With phonons alone in r2SCAN, at 300 K, we obtain for Y6PtS5 (space group C2/m) an electron MFP at 300 K from r²SCAN of 8.0 nm.

Calculations on Zr5ReOs4 (space group P4/m) with phonons alone in r2SCAN, at 300 K yield an electron MFP at 300 K from r²SCAN of 50.5 nm.